Calculated properties

## Sr4Ag2O [I4/mmm]
r2SCAN results
average QTAIM atomic volume of Sr: 22.5 Å^3
average QTAIM atomic volume of Ag: 50.6 Å^3
average QTAIM atomic volume of O: 17.9 Å^3

## cubic AlCoFeNb [F-43m]
r2SCAN results
average QTAIM atomic volume of Nb: 13.6 Å^3
average QTAIM atomic volume of Fe: 15.9 Å^3
average QTAIM atomic volume of Co: 15.8 Å^3
average QTAIM atomic volume of Al: 7.4 Å^3

## monoclinic Co2KCsBr6 [C2/c]
r²SCAN+U+rVV10 results
average QTAIM atomic volume of Cs: 39.6 Å^3
average QTAIM atomic volume of K: 21.2 Å^3
average QTAIM atomic volume of Co: 14.3 Å^3
average QTAIM atomic volume of Br: 42.3 Å^3

## orthorhombic Mn6V5Ti [Cmmm]
r2SCAN results
average QTAIM atomic volume of Ti: 10.2 Å^3
average QTAIM atomic volume of V: 11.5 Å^3
average QTAIM atomic volume of Mn: 15.1 Å^3

## tetragonal ordered Mg0.2Hg0.8S [I-4m2]
r²SCAN+rVV10 results
average QTAIM atomic volume of Mg: 6.4 Å^3
average QTAIM atomic volume of Hg: 25.1 Å^3
average QTAIM atomic volume of S: 28.5 Å^3

## tetragonal In4AuAg3Sr2 [P-4m2]
r2SCAN results
average QTAIM atomic volume of Sr: 21.1 Å^3
average QTAIM atomic volume of Ag: 26.4 Å^3
average QTAIM atomic volume of Au: 28.9 Å^3
average QTAIM atomic volume of In: 25.8 Å^3

## rhombohedral Sn4AgSe8 [R-3m]
r²SCAN+rVV10 results
average QTAIM atomic volume of Ag: 18.5 Å^3
average QTAIM atomic volume of Sn: 17.4 Å^3
average QTAIM atomic volume of Se: 31.1 Å^3

## tetragonal Ir4SrSi2 [P4_2/mnm]
r2SCAN results
average QTAIM atomic volume of Sr: 15.6 Å^3
average QTAIM atomic volume of Ir: 18.7 Å^3
average QTAIM atomic volume of Si: 11.5 Å^3

## monoclinic Sn6PoSe5 [C2/m]
r²SCAN+rVV10 results
average QTAIM atomic volume of Sn: 24.3 Å^3
average QTAIM atomic volume of Po: 37.5 Å^3
average QTAIM atomic volume of Se: 30.4 Å^3

## C10H22Cl2CuN2O8S2 [P-1]
r²SCAN+rVV10 results
average QTAIM atomic volume of N: 9.8 Å^3
average QTAIM atomic volume of H: 5.7 Å^3
average QTAIM atomic volume of Cu: 10.7 Å^3
average QTAIM atomic volume of C: 8.1 Å^3
average QTAIM atomic volume of O: 16.6 Å^3
average QTAIM atomic volume of S: 19.9 Å^3

## V2CoIrSi2 [Pm]
r2SCAN results
average QTAIM atomic volume of V: 9.9 Å^3
average QTAIM atomic volume of Co: 14.6 Å^3
average QTAIM atomic volume of Ir: 23.0 Å^3
average QTAIM atomic volume of Si: 14.2 Å^3

## orthorhombic Np2LiRbSe4 [Cmcm]
r²SCAN+rVV10 results
average QTAIM atomic volume of Rb: 27.7 Å^3
average QTAIM atomic volume of Li: 3.5 Å^3
average QTAIM atomic volume of Np: 22.5 Å^3
average QTAIM atomic volume of Se: 37.6 Å^3

## Sr2MgN2 [Ibam]
r2SCAN results
average QTAIM atomic volume of Sr: 18.3 Å^3
average QTAIM atomic volume of Mg: 5.3 Å^3
average QTAIM atomic volume of N: 21.7 Å^3

## trigonal Ga4Au9Ag2 [P-3m1]
r2SCAN results
average QTAIM atomic volume of Ag: 17.6 Å^3
average QTAIM atomic volume of Au: 20.3 Å^3
average QTAIM atomic volume of Ga: 13.2 Å^3

## trigonal InBaLiF6 [P-31c]
r2SCAN results
average QTAIM atomic volume of Li: 3.0 Å^3
average QTAIM atomic volume of Ba: 26.2 Å^3
average QTAIM atomic volume of In: 11.2 Å^3
average QTAIM atomic volume of F: 16.7 Å^3

## Y2ZrInO [P4/mmm]
r2SCAN results
average QTAIM atomic volume of Y: 17.2 Å^3
average QTAIM atomic volume of Zr: 21.4 Å^3
average QTAIM atomic volume of In: 35.7 Å^3
average QTAIM atomic volume of O: 12.0 Å^3

## trigonal PbCs2F6 [P-3m1]
r2SCAN results
average QTAIM atomic volume of Cs: 33.8 Å^3
average QTAIM atomic volume of Pb: 12.9 Å^3
average QTAIM atomic volume of F: 16.4 Å^3

## tetragonal FeCa2O4 [I4/mmm]
r²SCAN+U results
average QTAIM atomic volume of Ca: 11.8 Å^3
average QTAIM atomic volume of Fe: 6.4 Å^3
average QTAIM atomic volume of O: 13.3 Å^3

## Cu4AgAu [F-43m]
r2SCAN results
average QTAIM atomic volume of Cu: 11.5 Å^3
average QTAIM atomic volume of Ag: 15.9 Å^3
average QTAIM atomic volume of Au: 19.2 Å^3

## monoclinic CuPt6Ni [C2/m]
r2SCAN results
average QTAIM atomic volume of Ni: 9.9 Å^3
average QTAIM atomic volume of Pt: 15.9 Å^3
average QTAIM atomic volume of Cu: 10.0 Å^3

## orthorhombic Au6Pd5Zr [Cmmm]
r2SCAN results
average QTAIM atomic volume of Zr: 12.2 Å^3
average QTAIM atomic volume of Pd: 15.7 Å^3
average QTAIM atomic volume of Au: 18.0 Å^3

## monoclinic Sn2CeNa3S6 [C2/m]
r2SCAN results
average QTAIM atomic volume of Na: 9.6 Å^3
average QTAIM atomic volume of Ce: 18.9 Å^3
average QTAIM atomic volume of Sn: 19.5 Å^3
average QTAIM atomic volume of S: 31.9 Å^3

## Ba2CdAl7 [P-4m2]
r2SCAN results
average QTAIM atomic volume of Ba: 27.0 Å^3
average QTAIM atomic volume of Cd: 27.2 Å^3
average QTAIM atomic volume of Al: 22.8 Å^3

## Na4Pu3MoN8 [Cm]
r2SCAN results
average QTAIM atomic volume of Na: 8.7 Å^3
average QTAIM atomic volume of Pu: 16.3 Å^3
average QTAIM atomic volume of Mo: 11.2 Å^3
average QTAIM atomic volume of N: 16.1 Å^3